| formula | symmetry | case | theory | remark | result |
|---|---|---|---|---|---|
| Zr3AgC (zirconium silver carbide) | Cmcm, no. 63 | - | r²SCAN | - | reflectance at 450 nm 40 %; reflectance at 550 nm 46 %; reflectance at 633 nm 55 %; reflectance at 650 nm 55 % |
| intermetallic Sc4NiPd2Zn | R-3m, no. 166 | - | r²SCAN | - | Fermi-level DOS projected onto Sc 3d orbitals (per eV per Sc atom) 0.75; Fermi-level DOS projected onto Ni 3d orbitals (per eV per Ni atom) 0.68; Fermi-level DOS projected onto Pd 4d orbitals (per eV per Pd atom) 0.22; Fermi-level DOS projected onto Zn 3d orbitals (per eV per Zn atom) 0.011 |
| intermetallic CaLaMg14 | P-6m2, no. 187 | - | r²SCAN | - | minimum Mg–Mg interatomic distance 3.19 Å; NN Ca–Mg separation 3.27 Å; NN La–Mg separation 3.29 Å |
| W3ReC4 (tungsten rhenium carbide) | Fmm2, no. 42 | - | r²SCAN | - | K_0 414 GPa |
| GeLi4O4 | Cmcm, no. 63 | - | r²SCAN | - | root-mean-square displacement of Li along one axis at 0 K 0.079 Å; root-mean-square displacement of Ge along one axis at 0 K 0.035 Å; root-mean-square displacement of O along one axis at 0 K 0.056 Å |
| BaAl2O4 (barium aluminum oxide) | Ama2, no. 40 | - | r²SCAN | - | highest thickness-shear piezoelectric coupling K² 4.8 %; largest effective e_31 of a substrate-clamped film 0.91 C m⁻²; energy-harvesting figure of merit FOM_max 10.2 GPa |
| WRuAl2 | Amm2 | - | r2SCAN+SOC | - | average volume per atom 14.5 Å3/atom |
| La4Bi2S9 (lanthanum bismuth sulfide) | Pnma, no. 62 | H in an interstitial position | r2SCAN+rVV10 with HSE06 band edges | - | (+/−) CTL above the VBM 0.93 eV; (+/−) CTL below the CBM 0.78 eV |
| Ag2Bi2NpS6 | C2/m | - | HSE | - | computed bandgap 1.54 eV |
| intermetallic La2Pt8NiPd | P6/mmm, no. 191 | - | HSE | doubtful: it includes the strain energy of another functional's geometry | formation energy -0.82 eV/atom |
| intermetallic HfNi2Cu | I4/mmm, no. 139 | - | mBEEF | - | average DOS within approximately ±0.2 eV of the Fermi level 0.373 states/eV per atom; average Fermi velocity 4.935 10⁵ m/s |
| monoclinic CaGe2O5 | - | -1% (001) biaxial strain | GGA-PBEsol | - | lowest ω_opt(Γ) (< 0 if imaginary) 71.92 cm^-1; average electronic part of the relative permittivity 3.880; direction-averaged n(0) 1.970 |
| LiCuRuF6 (lithium copper ruthenium fluoride) | Pc, no. 7 | - | r²SCAN | - | effective mass of electrons 11.00 mₑ |
| Ag2ScAlO4 (silver scandium aluminum oxide) | P2/m, no. 10 | superlattice, 3/3 stacking | HSE | - | ρ_calc 5.891 g/cm3; nearest-neighbor distance averaged over all atoms 2.003 Å; a 5.254 Å; lattice parameter b 9.210 Å; lattice parameter c 6.388 Å; angle β between the conventional lattice vectors a and c 105.9 degrees |
| C4H10CuN2O4 | C2/m, no. 12 | - | r2SCAN+rVV10 | - | hole effective mass at 11 degrees from the direction perpendicular to the bc plane 13 mₑ; hole effective mass at 11 degrees from the crystallographic c direction 32 mₑ; hole mass along the b-axis 36 mₑ |
| CdMnH2Cl8 | C2/m | - | r2SCAN+U+rVV10 | - | Mn atomic magnetic moment μ(Mn) 3.15 μB |
| amorphous Si93Al7 oxynitride with 37% N | - | - | r2SCAN with HSE06's shift | a learned potential made the glass | computed Tauc bandgap E_g 5.189 eV; refractive index at 633 nm 1.661 |
| Ca2AlNbO6 (calcium aluminum niobium oxide) | I4/m, no. 87 | - | HSE | - | computed bandgap 4.89 eV |
| B2Na2O6Ti | C2/m, no. 12 | - | r2SCAN + spin-orbit coupling | - | SOC-corrected r2SCAN band gap 2.78 eV |
| Y2MoWAs6 (yttrium molybdenum tungsten arsenide) | Pm, no. 6 | - | r²SCAN | - | formation energy -0.33 eV/atom |
| SrMg2Zn2Si2 (strontium magnesium zinc silicide) | R-3m, no. 166 | - | r²SCAN | - | electronic density of states at the Fermi level N(E_F) 0.24 per eV per atom |
| Al5Si (aluminum silicide) | Cmmm, no. 65 | - | OFR2 | - | average volume per atom 15.5 Å3/atom |
| intermetallic Mn6RuRh | P4/mmm, no. 123 | - | r²SCAN | - | K_0 125 GPa |
| Sn2TeSe3 | Pm | at 600 K | r2SCAN+rVV10 | - | grain-interior phonon thermal conductivity parallel to a at 100 nm grain size 0.33 W m-1 K-1; intragrain lattice thermal conductivity along b for a grain size of 100 nm 2.3 W m-1 K-1; lattice contribution to the thermal conductivity along c within one grain of size 100 nm 2.3 W m-1 K-1 |
| Eu2OsH6 (europium osmium hydride) | Fm-3m, no. 225 | - | r²SCAN | - | elastic constant C11 110 GPa; elastic constant C12 31.9 GPa; elastic constant C44 28.6 GPa |
| Sc2AlCrS6 (scandium aluminum chromium sulfide) | R3, no. 146 | - | r²SCAN | - | valence-band effective DOS at 300 K 1.4e+19 per cm³; ΔE to next VB (same spin) 0.11 eV; energy separation between the spin-up and spin-down valence-band maxima 0.02 eV |
| BrOU | R-3m, no. 166 | - | r2SCAN+rVV10 | - | U 6d orbital occupancy per atom 1.5; barycentre of the filled part of the U 6d band referenced to the Fermi energy -5.13 eV; U 5f orbital occupancy per atom 3.0; barycentre of the filled part of the U 5f band referenced to the Fermi energy -0.61 eV; O 2p orbital occupancy per atom 4.6; barycentre of the filled part of the O 2p band referenced to the Fermi energy -5.91 eV |
| Ag2Br3HgI | Cm, no. 8 | - | r2SCAN+rVV10 shifted to the HSE06 gap | - | real part of the refractive index for E ∥ b at 589 nm 2.36; index of refraction at 589 nm for light polarized 44° from the c-axis 2.40; refractive index at 589 nm for light polarized at 22° to a 2.78 |
| GeSe | R-3m, no. 166 | p-type carriers | r2SCAN + spin-orbit coupling | The undoped crystal's own electrons and holes change the coefficient by 10 μV/K or more up to 10¹⁹ per cm³ at 300 K, up to 10²⁰ at 600 K and up to 10²⁰ at 900 K, and the second set's often at heavier doping and lower temperature too. Those values, of which some even have their sign reversed, hang on the gap, and on giving electrons and holes the same relaxation time. r2SCAN usually makes a gap too narrow. HSE06 gives these bands a gap of 0.23 eV | 900 K Seebeck coefficient when doped to 1e+18 carriers per cubic centimeter -75 μV/K; 900 K Seebeck coefficient when doped to 1e+19 carriers per cubic centimeter -55 μV/K; 900 K Seebeck coefficient when doped to 1e+20 carriers per cubic centimeter 94 μV/K |
| intermetallic AuGa5 | C2/m, no. 12 | - | r²SCAN | - | Fermi-level DOS including spin-orbit effects 0.31 per eV per atom |
| IrSi contact on GaP(100) | - | - | r²SCAN | - | interface energy 1.57 J m-2 |
| GaCr2Se4 (gallium chromium selenide) | Fd-3m, no. 227 | - | r²SCAN | - | barycentre of the filled part of the Se 4p band referenced to the Fermi energy -4.05 eV |